- YIr2CuB (P4/mmm): DFT (r2SCAN) resistivity–mean free path product along the worst axis 34.5 ×10⁻¹⁶ Ω m²
- CdPb2Se2Te (#164): CAM-B3LYP+SOC calculated direct band gap 2.790 eV
- In3Mg2 (#166), -1.5% biaxial strain in the (11-20) plane: SevenNet-0 (machine-learned potential) cell volume per atom 24.7 A^3/atom
- Sn2FeO2Cl2 (#12): r2SCAN+U+rVV10 bulk modulus K 34 GPa
- Y3Sn7 (Cmmm), (100) surface, 8.7 Å film: hybrid DFT (HSE06) electron work function 3.91 eV
- GdNpRu2 (P4/mmm): DFT (r2SCAN) resistivity–mean free path product along the worst axis 13.0 ×10⁻¹⁶ Ω m², charge-current spin polarization P_j -25 %
- bixbyite In2O3 (#206), O_i: hybrid DFT (HSE06) metastable transition level ε(−/2−) measured from the VBM 2.03 eV, metastable transition level ε(−/2−) measured down from the CBM 0.57 eV
- BiAsSe3 (#160), at 1 GPa: MACE-MPA-0+D3(BJ) (machine-learned potential) lowest optical-branch frequency at the BZ center (negative for an imaginary mode) 57.25 cm^-1
- MnSr2SbO6 (#87): hybrid DFT (HSE06) calculated minimum direct band gap 2.82 eV, calculated SOC-corrected band gap 2.01 eV
- Pb3Mg3(TeO6)(PO4)2 (P321), holes: r2SCAN+SOC thermoelectric power (TEP) at 600 K with doping of 1e+18 per cubic centimetre 731 μV K⁻¹, thermoelectric power (TEP) at 600 K with doping of 1e+19 per cubic centimetre 533 μV K⁻¹, thermoelectric power (TEP) at 600 K with doping of 1e+20 per cubic centimetre 336 μV K⁻¹, thermoelectric power (TEP) at 600 K with doping of 1e+21 per cubic centimetre 146 μV K⁻¹
- SnInPd4Y2 (#164): DFT (r2SCAN) calculated band gap 0.00 eV
- HfCaO3 (#140): DFT (r2SCAN) cohesive energy with SOC 6.91 eV per atom
- Nb3Fe8Pt (P3m1): r2SCAN+SOC platinum orbital moment m_orb for S ∥ c 0.082 μ_B, orbital moment μ_L of Pt for spins parallel to the a axis 0.099 μ_B
- VRhTe4 (#8): r2SCAN+rVV10 resistivity–mean free path product along the worst axis 98.0 ×10⁻¹⁶ Ω m²
- AuZnF6 (#14): DFT (r2SCAN) mean on-site force constant Φ_ii of Zn 177 N/m, mean on-site force constant Φ_ii of Au 641 N/m, mean on-site force constant Φ_ii of F 123 N/m
- MnTi2B2 (#127): DFT (r2SCAN) average partial charge on titanium by Bader partitioning 1.47 e, average partial charge on manganese by Bader partitioning -0.26 e, average partial charge on boron by Bader partitioning -1.34 e
- ZrMg2Ba12As8Te4 (#3): r2SCAN+rVV10 calculated band gap 0.96 eV
- ordered Cs0.4Li0.6At (#12): DFT (r2SCAN) lowest optical-branch frequency at the BZ center (negative for an imaginary mode) 20.47 cm^-1
- ZnNa2Si (#63): DFT (r2SCAN) Bader volume averaged over Na sites 10.8 Å3, Bader volume averaged over Zn sites 26.4 Å3, Bader volume averaged over Si sites 42.3 Å3
- FeY6Si2S14(10-10) slab (#143), half a layer of Fe termination above S, S, Y and S: DFT (r2SCAN) mean surface energy γ 0.71 J m⁻², mean tensile surface stress τ (in-plane average) 0.0 N/m
- Fe5Co2Ni (Cmm2), +2% uniaxial strain along [100]: DFT (PBEsol) density of states N(E) averaged over approximately E_F ± 0.2 eV 1.162 states/eV per atom, spin polarisation near the Fermi level -33.94 %, maximum local spin moment 2.393 μ_B, E(ε) − E(0) 1.021 meV/atom, uniaxial stress σ (positive in tension) 1.373 GPa
- GaInZnO4 (#160), Ag_i: DD-RSH-CAM (remark: further charges may be stable) 0–0 transition energy for electron capture starting from charge state +2 3.03 eV, Franck–Condon relaxation energy on electron trapping by the +2 charge state 1.14 eV, average phonon energy for electron capture in charge state +2 63 meV, lower bound on the Huang–Rhys factor S for electron capture in charge state +2 18.2, classical energy barrier to non-radiative electron capture by the defect in charge state +2 0.79 eV, free-to-bound emission peak (radiative electron capture, initial q = +2) 1.90 eV
- Dy3WO9B (#173): DFT (r2SCAN) single-crystal elastic constant C11 232 GPa, single-crystal elastic constant C12 91.0 GPa, single-crystal elastic constant C13 87.1 GPa, single-crystal elastic constant C33 255 GPa, single-crystal elastic constant C44 60.7 GPa
- Cu2Ti3Sc (#99): DFT (r2SCAN) Bader volume averaged over Sc sites 13.0 Å3, Bader volume averaged over Ti sites 14.8 Å3, Bader volume averaged over Cu sites 19.3 Å3